First-principles data

a BaAg2SiTe4(001) slab in I-42m, #121 was studied in r2SCAN+rVV10, where its surface energy equals 0.38 J/m2.

Within r2SCAN meta-GGA, the (110) surface of SrCd in Pm-3m is found to have a surface energy of 0.56 J/m2.

The (001) surface of CdZnAs4 in Pc was studied in r2SCAN meta-GGA, where its surface energy equals 0.39 J/m2.

a LaSnO(100) slab in P4/nmm, #129 was studied in r2SCAN+rVV10, where its surface energy equals 0.91 J/m2.

an Y4InSe3(100) slab in I4/mmm, #139 (8.7 Å film) was studied in r2SCAN meta-GGA, where its surface energy equals 0.65 J/m2.

Within r2SCAN meta-GGA, the (10-10) surface of Sc4InN3 in P63/mmc (ending in In (out of Sc2InN2) over 2 Sc (out of Sc4N2), 2 N (out of Sc2InN2), Sc2In (out of Sc2InN2), Sc2N2 (out of Sc4N2), Sc2N2 (out of Sc2InN2) and Sc2InN2) is found to have a surface energy of 1.47 J/m2.

a Sc2HOS(01-11) slab in P3m1, #156 was studied in r2SCAN meta-GGA, where its surface energy equals 0.71 J/m2.

a Mn2CoAl(110) slab in P4mm, #99 (4.0 Å film) was studied in BEEF-vdW (remark: doubtful: it includes the strain energy of another functional's geometry), where its surface energy equals 1.79 J/m2.

Within r2SCAN meta-GGA, a CsCl-type TiRh(111) slab (top layer a half-occupied layer of Rh, then Ti) is found to have a surface energy of 1.97 J/m2.

Within r2SCAN+D4, a TiS3(101) slab in P21/m, #11 is found to have a surface energy of 0.28 J/m2.

a CoAg(10-10) slab in P-3m1, #164 (4.7 Å film) was studied in MACE-MPA-0 (machine-learned potential), where its surface energy equals 1.06 J/m2.

Within r2SCAN+rVV10, a Ge3Ir2S3(4-3-11) slab in R-3, #148 (remark: may be polar) is found to have a surface energy of 1.32 J/m2.

The (001) surface of MgIrGe in P4/nmm (12.3 Å film) was studied in SCAN+rVV10 (remark: doubtful: it includes the strain energy of another functional's geometry), where its surface energy equals 1.02 J/m2.

The (10-1) surface of BaSb2B4O12 in C2/c (ending in half a plane of O over half a plane of O, B, half a plane of O, O, O, half a plane of O and B) was studied in r2SCAN meta-GGA, where its surface energy equals 0.89 J/m2.

Within r2SCAN meta-GGA, the (01-11) surface of Co2Ga2Ge in P-3m1 (ending in Ga over Co) is found to have a surface energy of 1.39 J/m2.

Within r2SCAN meta-GGA, the (13-3) surface of Na2CeO3 in C2/c is found to have a surface energy of 0.61 J/m2.